{"compound": "beta′-molybdic oxide", "method": "r2SCAN+U", "Debye sound velocity [km/s]": 3.29, "maximum sound velocity over all directions [km/s]": 5.64, "slowest speed of sound in any crystal direction [km/s]": 2.41, "polycrystalline acoustic impedance [MRayl]": 20.1, "minimum lattice thermal conductivity at 300 K (Cahill model) [W/m·K]": 0.95}
{"compound": "HfSi2O6", "space_group": "C2/c", "method": "DFT-r2SCAN", "Debye sound velocity [km/s]": 3.95, "maximum sound velocity over all directions [km/s]": 6.95, "slowest speed of sound in any crystal direction [km/s]": 3.08, "polycrystalline acoustic impedance [MRayl]": 30.1, "minimum lattice thermal conductivity at 300 K (Cahill model) [W/m·K]": 1.16}